Calculated properties

We ran r²SCAN on the Mo-Pd-In compound MoPd₆In [#123] and found that its nearest neighbours (Mo–Pd) is 2.73 Å, its nearest neighbours (Pd–Pd) is 2.73 Å and its nearest neighbours (Pd–In) is 2.79 Å.

We ran r²SCAN+U+rVV10 on MoOCl₃ [#14] and found that its nearest neighbours (Mo–O) is 1.65 Å and its nearest neighbours (Mo–Cl) is 2.29 Å.

When ordered TiGe₀.₅Si₀.₅ [#11] is calculated with r²SCAN, the nearest neighbours (Si–Si) is 2.40 Å, the nearest neighbours (Ge–Ge) is 2.55 Å, the nearest neighbours (Ti–Ge) is 2.56 Å and the nearest neighbours (Ti–Si) is 2.56 Å.

When KTe₂O₆ [#12] is calculated with r²SCAN, the nearest neighbours (Te–O) is 1.81 Å and the nearest neighbours (K–O) is 2.52 Å.

We ran r²SCAN+rVV10 on barium tin oxide (Ba₆SnO₂) [#12] and found that its nearest neighbours (Ba–O) is 2.48 Å and its nearest neighbours (Ba–Sn) is 3.45 Å.

We ran r²SCAN on BaSn2O3 [C2] and found that its nearest neighbours (Sn–O) is 2.04 Å and its nearest neighbours (Ba–O) is 2.61 Å.

When the Hf-Co-Zn compound Hf₂Co₃Zn₂ [#12] is calculated with r²SCAN, the nearest neighbours (Co–Co) is 2.47 Å, the nearest neighbours (Co–Zn) is 2.48 Å and the nearest neighbours (Hf–Co) is 2.67 Å.

We ran r²SCAN+rVV10 on Ba₄NaGe₃S₁₀Cl [#173] and found that its nearest neighbours (Ge–S) is 2.16 Å, its nearest neighbours (Na–S) is 2.76 Å, its nearest neighbours (Na–Cl) is 2.89 Å and its nearest neighbours (Ba–S) is 2.93 Å.